First-principles data

1. stillwellite-type CaBPO5(01-12), top layer BO2, then O: r2SCAN height of occupied surface states above the valence-band maximum (VBM) 0.68 eV, lowest empty surface level below the bottom of the conduction band 0.37 eV, direction-averaged surface stress (tensile positive) -0.1 N/m
2. Ta2NbO7F(100) (Cmmm), top layer 2 O, then Ta2NbO3F: r2SCAN height of occupied surface states above the valence-band maximum (VBM) 0.16 eV, direction-averaged surface stress (tensile positive) 4.2 N/m
3. SrAl2O(BO3)2(01-12) (R-3c), top layer a half-occupied layer of O, then a half-occupied layer of Sr, a half-occupied layer of O and B: r2SCAN height of occupied surface states above the valence-band maximum (VBM) 2.39 eV, lowest empty surface level below the bottom of the conduction band 0.31 eV, direction-averaged surface stress (tensile positive) 1.1 N/m
4. NiGeO3(001) (Pmma), top layer O, then Ge and 2 O: r²SCAN+U height of occupied surface states above the valence-band maximum (VBM) 0.17 eV, direction-averaged surface stress (tensile positive) 0.3 N/m
5. Y3GaS6(010) (Cmc21), top layer 2 S, then S: r2SCAN height of occupied surface states above the valence-band maximum (VBM) 1.12 eV, direction-averaged surface stress (tensile positive) -0.7 N/m
6. C6H15NO8(101) (P21), top layer H (out of 3 H), then HO, H, O, 2 H (out of 3 H) and N: r²SCAN+rVV10 height of occupied surface states above the valence-band maximum (VBM) 0.27 eV, direction-averaged surface stress (tensile positive) 0.2 N/m
7. alpha-VO(SO4), (001) face, top layer O, then 4 O: r²SCAN+U+rVV10 height of occupied surface states above the valence-band maximum (VBM) 0.33 eV, direction-averaged surface stress (tensile positive) 0.3 N/m
8. Sn3(P2O7)2(11-1) (P21/c), top layer O, then SnO, P and SnO: r2SCAN height of occupied surface states above the valence-band maximum (VBM) 0.22 eV, lowest empty surface level below the bottom of the conduction band 0.74 eV, direction-averaged surface stress (tensile positive) 0.6 N/m
9. α-Sr2P2O7(100), top layer O (out of SrO), then P, 2 O, O, Sr (out of SrO), 2 O, Sr, PO, PO, Sr, 2 O and SrO: r2SCAN height of occupied surface states above the valence-band maximum (VBM) 2.25 eV, lowest empty surface level below the bottom of the conduction band 0.83 eV, direction-averaged surface stress (tensile positive) 0.0 N/m
10. CaAl12Si4O27 (P-3), (10-10) surface, ending in O over AlO, O and O: r2SCAN height of occupied surface states above the valence-band maximum (VBM) 1.03 eV, lowest empty surface level below the bottom of the conduction band 1.26 eV, direction-averaged surface stress (tensile positive) 1.8 N/m
11. LiBiF6(01-12) (R-3), top layer a half-occupied layer of F, then 2 F and LiBi: r2SCAN height of occupied surface states above the valence-band maximum (VBM) 0.25 eV, direction-averaged surface stress (tensile positive) 0.2 N/m
12. Rb4Mg3H10(001) (Cmce), top layer a half-occupied layer of H, then Mg: r2SCAN height of occupied surface states above the valence-band maximum (VBM) 0.17 eV, direction-averaged surface stress (tensile positive) -0.1 N/m
13. monoclinic Dy2O3 (C2/m), (100) surface, ending in half a plane of O over DyO: r2SCAN (remark: 4f levels left out) height of occupied surface states above the valence-band maximum (VBM) 0.39 eV, direction-averaged surface stress (tensile positive) -0.3 N/m
14. CdP2(010) (Pna21), top layer P, then Cd: r2SCAN height of occupied surface states above the valence-band maximum (VBM) 0.48 eV, lowest empty surface level below the bottom of the conduction band 0.81 eV, direction-averaged surface stress (tensile positive) 0.5 N/m
15. C6H12N2O6P2Zn2(10-1) (P21/c), top layer H, then a half-occupied layer of C, N and OH: r²SCAN+rVV10 height of occupied surface states above the valence-band maximum (VBM) 0.62 eV, lowest empty surface level below the bottom of the conduction band 2.49 eV, direction-averaged surface stress (tensile positive) 0.2 N/m
16. double perovskite Sr2NiMoO6(100) (I4/m), top layer O, then O: r²SCAN+U height of occupied surface states above the valence-band maximum (VBM) 0.48 eV, direction-averaged surface stress (tensile positive) 0.4 N/m